Computed values

Task: estimate the the RPA on the bulk modulus (on r²SCAN's orbitals) result for CdSO4 (F-43m).
Answer: bulk modulus K calculated within the RPA 61.9 GPa